Calculated properties

Task: estimate the DFT-r2SCAN result for the a-HfO2–crystalline Mo3Zr interface, interfacial oxygen 4.5 nm⁻² (remark: a learned potential made the glass; this method failed its lab check).
Answer: Φm,eff 4.021 eV

Task: estimate the DFT-r2SCAN result for largely disordered TiZn on amorphous HfO2 with 4.5 O/nm² between them (remark: a learned potential made the glass; this method failed its lab check).
Answer: Φm,eff 3.836 eV